DFT results

Within r2SCAN meta-GGA, a dilute solid solution of rhodium in δ-tantalum nitride (Fm-3m, #225) (remark: it replaces Ta; with a chemical potential of -0.6 eV for the replaced atom) is found to have a solution enthalpy referenced to the pure solute element of 1.95 eV.

A dilute solid solution of manganese in WTi<sub>3</sub> (Fm-3m, #225) was studied in r2SCAN meta-GGA (remark: it replaces W; with a chemical potential of -0.11 eV for the replaced atom), where its solution enthalpy referenced to the pure solute element equals -0.78 eV.

A dilute Hf<sub>Mo</sub> center in molybdenum monoboride (I4<sub>1</sub>/amd, #141) was studied in r2SCAN meta-GGA (remark: with a chemical potential of -0.75 eV for the replaced atom), where its solution enthalpy referenced to the pure solute element equals -1.51 eV.

Within r2SCAN meta-GGA, a dilute solid solution of tin in Ru<sub>3</sub>W (P-6m2, #187) (remark: it replaces Ru; with a chemical potential of -0.06 eV for the replaced atom) is found to have a solution enthalpy referenced to the pure solute element of 0.08 eV.

A dilute Cu solute in Zr3RuO (Cmcm) was studied in r2SCAN meta-GGA (remark: it replaces Ru; with a chemical potential of -1.31 eV for the replaced atom), where its solution enthalpy referenced to the pure solute element equals -0.50 eV.

Within r2SCAN meta-GGA, a dilute solid solution of germanium in Zn<sub>4</sub>Pd<sub>13</sub>La<sub>6</sub> (Im-3m, #229) (remark: it replaces Pd; with a chemical potential of -0.99 eV for the replaced atom) is found to have a solution enthalpy referenced to the pure solute element of -1.07 eV.

A dilute solid solution of gallium in chromium monogermanide (P2<sub>1</sub>3, #198) was studied in r2SCAN meta-GGA (remark: it replaces Ge; with a chemical potential of 0.0 eV for the replaced atom), where its solution enthalpy referenced to the pure solute element equals -0.17 eV.

A dilute solid solution of copper in GaMg<sub>2</sub>Li (Fm-3m, #225) was studied in r2SCAN meta-GGA (remark: it replaces Ga; with a chemical potential of -0.6 eV for the replaced atom), where its solution enthalpy referenced to the pure solute element equals -0.39 eV.

A dilute Al solute in YMoC2 (Pnma) was studied in r2SCAN meta-GGA (remark: it replaces Mo; with a chemical potential of -0.32 eV for the replaced atom), where its solution enthalpy referenced to the pure solute element equals 1.00 eV.

A dilute solid solution of hafnium in pentavanadium trisilicide (I4/mcm, #140) was studied in r2SCAN meta-GGA (remark: it replaces V; with a chemical potential of -0.82 eV for the replaced atom), where its solution enthalpy referenced to the pure solute element equals -0.31 eV.

Within r2SCAN meta-GGA, a dilute solid solution of aluminum in ThSi2-type yttrium disilicide (I4<sub>1</sub>/amd, #141) (remark: it replaces Si; with a chemical potential of 0.0 eV for the replaced atom) is found to have a solution enthalpy referenced to the pure solute element of -0.18 eV.

A dilute solid solution of tellurium in hexagonal SnMn<sub>3</sub> (P6<sub>3</sub>/mmc, #194) was studied in r2SCAN meta-GGA (remark: it replaces Sn; with a chemical potential of -0.16 eV for the replaced atom), where its solution enthalpy referenced to the pure solute element equals 0.19 eV.

Within r2SCAN meta-GGA, a dilute solid solution of silicon in AuMg<sub>2</sub>Ca (Cmcm, #63) (remark: it replaces Au; with a chemical potential of -1.71 eV for the replaced atom) is found to have a solution enthalpy referenced to the pure solute element of -0.74 eV.

Within r2SCAN meta-GGA, a dilute Ge solute in Hf (P6/mmm) (remark: it replaces Hf) is found to have a solution enthalpy referenced to the pure solute element of -0.78 eV and a misfit volume ΔV of -5.0 Å³ per solute atom.

A dilute solid solution of phosphorus in Ru<sub>7</sub>Co (P-6m2, #187) was studied in r2SCAN meta-GGA (remark: it replaces Ru; with a chemical potential of 0.0 eV for the replaced atom), where its solution enthalpy referenced to the pure solute element equals -0.04 eV.

Within r2SCAN meta-GGA, a dilute solid solution of cobalt in NbSiAs (P4/nmm, #129) (remark: it replaces Si; with a chemical potential of -0.35 eV for the replaced atom) is found to have a solution enthalpy referenced to the pure solute element of 1.01 eV.